Simulation summary

According to DFT (PBE), Ta3HfO8 in #123 has a cell volume V (Z = 1) of 127.2 Å³.

According to r2SCAN meta-GGA, Au2CuGe4 in R-3m has a cell volume V (hexagonal axes, 21 atoms) of 391.9 Å³.

At the r2SCAN meta-GGA level, IrCoHfMg in #216 shows a cell volume V (16 atoms) of 247.2 Å³ and a volume per atom of 15.45 Å³.

According to DFT (PBEsol), LiCu3TiTe4 in P-43m has a cell volume V (9 atoms) of 218.2 Å³.

According to r²SCAN+D3(BJ), W3TaS7Se in #156 has a cell volume V (12 atoms) of 223.0 Å³ and a volume per atom of 18.59 Å³.

At the revPBE level, MnFeO2 in #12 shows a cell volume V (Z = 2) of 85.53 Å³ and a volume per atom of 10.69 Å³.

According to r2SCAN meta-GGA, GaScLi2O4 in #119 has a cell volume V (16 atoms) of 149.9 Å³ and a volume per atom of 9.370 Å³.

At the PET-OMat-S (machine-learned potential) level, NiAu5Sn6 in R-3 shows a cell volume V (hexagonal axes, Z = 3) of 816.2 Å³.

According to MACE-MPA-0 (machine-learned potential), Al2AsSb in Aem2 has a cell volume V of 841.2 Å³ and a number of formula units Z of 8.

At the MS2 level, Sn2Ru2Th in #139 shows a cell volume V of 210.8 Å³ and a number of atoms in the cell of 10.

At the r2SCAN meta-GGA level, V2TaHfC4 in #65 shows a cell volume V (16 atoms) of 167.7 Å³.

According to r2SCAN meta-GGA, In2Pd2La in #11 has a cell volume V (Z = 2) of 229.7 Å³.

At the r2SCAN meta-GGA level, Li6SeBr2Cl2 in #12 shows a cell volume V of 512.2 Å³ and a number of formula units Z of 2.

At the r²SCAN+D3(BJ)-ATM level, AlW4Ti5 in #123 shows a cell volume V of 158.0 Å³ and a number of atoms in the cell of 10.

At the r²SCAN+rVV10 level, kagome metal V3KSb5 shows a cell volume V (9 atoms) of 232.0 Å³ and a volume per atom of 25.78 Å³.

At the r2SCAN meta-GGA level, Ge5SiN8 in #82 shows a cell volume V of 306.9 Å³ and a number of formula units Z of 2.

At the DFT (PBEsol) level, Ga3B3N5As in #8 shows a cell volume V of 267.7 Å³ and a number of atoms in the cell of 24.

At the r2SCAN meta-GGA level, GaLuO3 in #185 shows a cell volume V (Z = 6) of 357.0 Å³ and a volume per atom of 11.90 Å³.

According to DFT-LDA, ZrSnTe4 in I-4 has a cell volume V (12 atoms) of 423.4 Å³ and a volume per atom of 35.28 Å³.

At the r2SCAN meta-GGA level, Gd2LiNaF8 in #63 shows a cell volume V of 632.6 Å³, a number of formula units Z of 4 and a volume per atom of 13.18 Å³.

According to PBEsol+D3(BJ), inverse perovskite PbSr3O has a cell volume V (5 atoms) of 128.8 Å³.

At the HSE06+D3(BJ) level, 1T-TaSe2 shows a cell volume V (Z = 1) of 60.69 Å³ and a volume per atom of 20.23 Å³.

At the PBE+D3 level, ordered Ga0.75Al0.25N in #156 shows a cell volume V of 91.22 Å³ and a number of atoms in the cell of 8.

According to PET-OMat-S (machine-learned potential), Sc4YN5 in #166 has a cell volume V (hexagonal axes, 30 atoms) of 364.6 Å³.